germanium carbide (GeC) (space group #136) was studied in GFN1-xTB (tight binding), where its conventional cell volume equals 104.9 Å³, its number of atoms in the cell equals 8 and its volume per atom equals 13.12 Å³.

Within SevenNet-l3i5 (machine-learned potential), scandium niobate (ScNbO4) (space group #12) is found to have a conventional cell volume (24 atoms) of 340.7 Å³ and a volume per atom of 14.20 Å³.

NiCu4Al5 (space group #123) was studied in DFT-PBEsol, where its conventional cell volume equals 126.3 Å³, its number of atoms in the cell equals 10 and its volume per atom equals 12.63 Å³.

Ge3As2Se3 (space group P-1) was studied in r2SCAN+rVV10, where its conventional cell volume equals 1238 Å³ and its number of formula units Z equals 6.

Al4Br7 (space group #166) was studied in DFT-PBEsol, where its conventional cell volume (hexagonal axes) equals 1985 Å³ and its number of formula units Z equals 6.

In3Ga2Al3PN7 (space group Cm) was studied in DFT-PBEsol, where its conventional cell volume (Z = 2) equals 430.5 Å³.

Within DFT (r2SCAN), Sr2ScRuO6 (space group #14) is found to have a conventional cell volume (Z = 2) of 253.4 Å³ and a volume per atom of 12.67 Å³.

Within MACE-MPA-0 (machine-learned potential), ZrMo7Si8 (space group #47) (remark: doubtful: it relaxed to a cell whose proportions differ from the given one's by over 8%) is found to have a conventional cell volume (Z = 1) of 233.5 Å³ and a volume per atom of 14.59 Å³.

Within DFT (r2SCAN), BaIn2 (space group #74) is found to have a conventional cell volume of 391.3 Å³, a number of formula units Z of 4 and a volume per atom of 32.61 Å³.

Pb4SnTe5 (space group Immm) was studied in DFT (r2SCAN), where its conventional cell volume (20 atoms) equals 687.6 Å³ and its volume per atom equals 34.38 Å³.

B3N2P (space group Cm) was studied in DFT-PBE, where its conventional cell volume equals 122.6 Å³ and its number of formula units Z equals 2.

Within DFT (r2SCAN), cubic potassium cobalt fluoride is found to have a conventional cell volume of 66.50 Å³ and a number of atoms in the cell of 5.